Computed values

Within GGA-PBEsol, cubic CsCdBr3 is found to have a unit cell volume of 165.3 Å³ and a number of formula units Z of 1.
the cobalt palladium nickel germanide CoPd2NiGe8 (C2) was studied in GGA-PBEsol, where its unit-cell volume equals 376.7 Å³ and its number of formula units Z equals 2.
Within AM05, Be4S3O (P-43m) is found to have a cell volume V (Z = 1) of 97.02 Å³.
the lithium copper germanide Li2CuGe (F-43m) was studied in r²SCAN, where its conventional cell volume (Z = 4) equals 206.4 Å³.
Within BLYP, ordered Ba0.5Sr0.5TiO3 (P4/mmm) is found to have a cell volume V (10 atoms) of 129.8 Å³ and a volume per atom of 12.98 Å³.
Within r2SCAN+rVV10, the hafnium tantalum oxide HfTa2O7 (Cm) is found to have a volume of the unit cell (Z = 6) of 839.4 Å³.
CeZrO2S2 (R3m) was studied in SevenNet-l3i5+D3(BJ) (machine-learned potential), where its cell volume (hexagonal axes) equals 345.0 Å³, its number of atoms in the cell equals 18 and its volume per atom equals 19.16 Å³.
Within GGA-PBEsol, Mo2Mn2CrFe intermetallic (C2/m) is found to have a volume of the unit cell (12 atoms) of 144.6 Å³.
ZrGeTe (I4/mmm) was studied in r²SCAN, where its unit-cell volume equals 323.2 Å³, its number of formula units Z equals 4 and its volume per atom equals 26.93 Å³.
Within r²SCAN, Ti4Cd3 intermetallic (I4/mmm) is found to have a unit cell volume (14 atoms) of 258.9 Å³.
Bi2ThO4F2 (I41/amd) was studied in r2SCAN+rVV10, where its unit cell volume equals 519.8 Å³ and its number of atoms in the cell equals 36.
Within r²SCAN, La2CF2 (P-3m1) is found to have a conventional cell volume (Z = 1) of 91.20 Å³ and a volume per atom of 18.24 Å³.